First-principles data

* rhombohedral Ge4 Se1 Sn1 Te4 in R3m, no. 160: r2SCAN and r2SCAN+rVV10 low-frequency dielectric constant 84.2
* monoclinic Ag1 Ga1 O8 Se2 in C2/m, no. 12, -1% isotropic strain within the (001) plane: r2SCAN+D3(BJ)-ATM low-frequency dielectric constant 8.5